Calculated properties

Calculations on Al3CrO6 (space group R3) with r2SCAN+U yield a ΔH_f of -3.1 eV per atom.

With hybrid DFT (HSE06), we obtain for InGaAl2AsPSb2 (space group P1) a Γ-point frequency of the computational cell's topmost phonon branch of 373.7 1/cm and a ΔH_mix relative to InGaAl2P2Sb2 (P2) and InGaAl2As2Sb2 (P2) of 1.012 meV per atom.

With r2SCAN+U+rVV10, we obtain for NiBr2 (space group R-3m) (at 600 K) a third-order force as a percentage of the second-order force for classical thermal displacements of 27, a Γ_4ph as a percentage of Γ_total for heat-carrying phonons of 16 and a tunnelling contribution as a percentage of thermal conductivity of 3.

With DFT (r2SCAN), we obtain for ZrAsP(210) surface (space group Pnma) a surface formation energy of 1.1 J/m2.

With hybrid DFT (HSE06), we obtain for a F substitutional on S (FS) in stannite CuZn2GaS4 a (+/-) charge transition level above the VBM of 1.83 eV and a (+/-) charge transition level below the CBM of 0.80 eV.

With DFT (r2SCAN), we obtain for Pd(SeO3)2 (space group P21/c) a maximum polar-mode LO frequency ω_LO of 794 1/cm.

With DFT (r2SCAN), we obtain for the (001) surface of NdTiGe (space group P4/nmm) (7.8 Å film) a magnetic moment of 1.4 μB per atom.

With r2SCAN+rVV10, we obtain for Cs2AgHoCl6 (space group Fm-3m) a ΔH_f of -2.2 eV per atom.

With DFT (r2SCAN), we obtain for Zr2CuAg (space group P4mm) a reflectance at a wavelength of 450 nm of 63 %, a reflectance at a wavelength of 550 nm of 55 %, a reflectance at a wavelength of 633 nm of 55 % and a reflectance at a wavelength of 650 nm of 55 %.

With r2SCAN+rVV10, we obtain for tetragonal In(101)/cubic V(110), coincidence cell 3 a W_sep of 2.55 J/m2, a shortest distance across the interface of 2.72 Å and a contact potential difference Φ(In) − Φ(V) of -1.08 eV.

Calculations on a Ga substitutional on Zn (GaZn) in B4 ZnO (in the growth that favours it most) with r2SCAN with HSE06 band edges (remark: further charges may be stable) yield a midgap formation energy of -1.24 eV.

Calculations on CaYbBr4 (space group C2/m) with hybrid DFT (HSE06) yield a theoretical smallest direct band-gap energy E_g,dir of 3.30 eV, a theoretical energy gap including spin-orbit interaction of 2.67 eV and a theoretical min. direct gap (incl. SOC) of 2.67 eV.